orthorhombic ScIrPtGa (Pmmm, orthorhombic), Ir-193 Moessbauer spectrometry by DFT-r2SCAN -> Ir isomer shift relative to Ir metal -0.01 mm/s